Simulation summary

1. (110) NdMnB$_4$ surface [Pbam, No. 55], terminated by NdB over B: r2SCAN meta-GGA (remark: 4f moments left out) local magnetic moment of the topmost Mn atoms 2.32 μB
2. (11-1) beta-Cu$_2$P$_2$O$_7$ surface [C2/m, No. 12], terminated by O over O: r2SCAN meta-GGA local magnetic moment of the topmost Cu atoms 0.61 μB
3. (010) BaMn$_3$O$_6$ surface [C2/m, No. 12], terminated by BaMn$_3$O$_6$ over BaMn$_3$O$_6$: r2SCAN meta-GGA local magnetic moment of the topmost Mn atoms 3.12 μB
4. (10-11) Sc$_6$IrO$_{12}$ surface [R-3, No. 148], terminated by 2 O over Sc: r2SCAN meta-GGA local magnetic moment of the topmost Ir atoms 1.10 μB